Simulation summary

MACE-MPA-0 (machine-learned potential) predicts that GaHfCo2 in P4/mmm, No. 123 (ε_biax = -3% in the (001) plane) (remark: without LO-TO splitting) has a highest Γ-point phonon frequency of 196 1/cm.